{"compound": "(11-20)-oriented Bi2SrO6 surface", "space_group": "P-31m", "system": "5.6 Å thick film", "method": "DFT (r2SCAN)", "theoretical Eg (direct) [eV]": 1.327}
{"compound": "CuMgS2O8", "space_group": "P2_1/c", "method": "DFT (r2SCAN)", "heat of formation [eV per atom]": -1.68}
{"compound": "GaTeCl", "space_group": "Pnnm", "method": "DFT (r2SCAN)", "theoretical bandgap energy [eV]": 2.60}
{"compound": "CaCuGeO4·H2O", "space_group": "P2_1/c", "method": "r2SCAN+U", "heat of formation [eV per atom]": -1.82}
{"compound": "Ba3V2Se8", "space_group": "R-3m", "system": "holes", "method": "HSE06+SOC", "max. power factor/τ (T = 600 K) [×10¹⁰ W/(m K² s)]": 19, "max. power factor/τ (T = 900 K) [×10¹⁰ W/(m K² s)]": 31}
{"compound": "AuCaAs", "space_group": "P6_3mc", "method": "RPA@r2SCAN", "remark": "doubtful: it includes the strain energy of another functional's geometry", "heat of formation [eV per atom]": -0.89}
{"compound": "La3SbAs", "space_group": "Pnma", "method": "r2SCAN+rVV10", "DOS at EF [per eV per atom]": 0.42}
{"compound": "BiInAu2", "space_group": "Pm", "method": "DFT (r2SCAN)", "spectral extent of optical hyperbolicity [eV]": 0.00, "absorptive part ε2 of the interband dielectric function averaged from 800 to 2500 nm": 63}
{"compound": "VW2TaP4", "space_group": "P-6m2", "method": "DFT (PBEsol)", "heat of formation [eV per atom]": -0.75}
{"compound": "Ba2AsN2", "space_group": "C2/m", "method": "r2SCAN+rVV10 shifted to the HSE06 gap", "theoretical absorption onset energy minus bandgap [eV]": 0.07, "energy at which direct absorption first reaches 10 per micrometre [eV]": 1.51, "direct-transition absorption coefficient α(589 nm) [per μm]": 41, "theoretical maximum power conversion efficiency of a 0.5 μm thick solar cell from direct absorption [%]": 29.9}
{"compound": "ordered Rb0.5K1.5PdAs", "space_group": "Pm", "method": "r2SCAN+rVV10", "magnetic moment per atom [μB/atom]": 0.13}
{"compound": "Zn2LaBaGe2", "space_group": "P-3m1", "method": "DFT (r2SCAN)", "La quadrupolar coupling magnitude [MHz]": 12.9, "highest La NQR frequency [MHz]": 2.76, "Vzz(Zn) [×10²¹ V/m²]": 6.11, "zinc electric field gradient (EFG) asymmetry parameter": 0.00, "Zn quadrupolar coupling magnitude [MHz]": 18.0, "highest Zn NQR frequency [MHz]": 5.40}
{"compound": "PuSe2", "space_group": "P4/nmm", "system": "+0.5% biaxial strain in the (001) plane", "method": "TASK", "average DOS within approximately ±0.2 eV of the Fermi level [states/eV per atom]": 0.906, "spin polarisation in the vicinity of the Fermi level [%]": 85.99, "max. atomic spin moment ms [μB]": 5.171}
{"compound": "bixbyite In2O3", "space_group": "Ia-3", "system": "Mo on In's site next to Sn on In's site", "method": "DFT (r2SCAN)", "(4+/3+) CTL above the VBM [eV]": 0.74, "(3+/2+) CTL above the VBM [eV]": 1.39}
{"compound": "W2InAgO8", "space_group": "P2/c", "system": "magnesium dopant on an indium site (MgIn)", "method": "r2SCAN with HSE06 band edges", "remark": "further charges may be stable", "(0/-) CTL above the VBM [eV]": 0.67, "(0/-) CTL below the CBM [eV]": 2.85}
{"compound": "InPtMg5", "space_group": "P4/mmm", "method": "DFT (r2SCAN)", "elastic constant C11 [GPa]": 109, "elastic constant C12 [GPa]": 25.7, "elastic constant C13 [GPa]": 44.7, "elastic constant C33 [GPa]": 70.9, "elastic constant C44 [GPa]": 44.1, "elastic constant C66 [GPa]": 30.0}
{"compound": "SnBa4Te5", "space_group": "I4/mmm", "method": "r2SCAN+rVV10", "Ba 5p PDOS per atom integrated over occupied states": 6.0, "normalized first moment of the occupied Ba 5p projected density of states about the VBM [eV]": -12.84, "Sn 5s PDOS per atom integrated over occupied states": 1.9, "normalized first moment of the occupied Sn 5s projected density of states about the VBM [eV]": -5.84, "Sn 5p PDOS per atom integrated over occupied states": 1.8, "Te 5s PDOS per atom integrated over occupied states": 1.8}
{"compound": "Y2Pt9Sn", "space_group": "P4/mmm", "method": "DFT (r2SCAN)", "heat of formation [eV per atom]": -0.84}
{"compound": "Mg4KAs3", "space_group": "R-3m", "method": "DFT (PBEsol)", "θD^el [K]": 327.4}
{"compound": "bytízite (Cu3SbSe3)", "system": "antimony-on-selenium antisite (SbSe), Wyckoff 4c, x = 0.01, y = 0.25, z = 0.36, in the chemical potential limit that most favors the defect", "method": "r2SCAN with HSE06 band edges", "formation energy (EF = Eg/2) [eV]": 0.81}
{"compound": "Pd3S2", "space_group": "R32", "method": "DFT (r2SCAN)", "450 nm reflectance [%]": 53, "550 nm reflectance [%]": 58, "633 nm reflectance [%]": 58, "650 nm reflectance [%]": 59}
{"compound": "NaRhF4", "space_group": "P21/c", "method": "DFT (r2SCAN)", "effective hole mass along a direction tilted 13° from the c axis [m₀]": 9.2, "effective mass of holes in the b direction [m₀]": 9.3, "hole mass 13° off the bc-plane normal [m₀]": 15}
{"compound": "Sn2S3O12", "space_group": "P-1", "method": "DFT (r2SCAN)", "elastic constant C44 [GPa]": 19.3, "elastic constant C55 [GPa]": 22.0, "elastic constant C66 [GPa]": 25.9, "elastic constant C14 [GPa]": -4.4, "elastic constant C15 [GPa]": 0.3, "elastic constant C16 [GPa]": -4.2}
{"compound": "RbCaC2O6", "space_group": "C2/c", "method": "DFT (r2SCAN)", "magnetic moment per atom [μB/atom]": 0.10}